With strained cells' levels (r²SCAN, without spin-orbit coupling), we obtain for Mg3ZnO4 [Pmn2_1] a hole deformation potential of 2.0 eV.